Calculated properties

La1 Na1 O3 Pd1 in P-1, no. 2 by r2SCAN meta-GGA => magnetic moment 0.00 μ_B/atom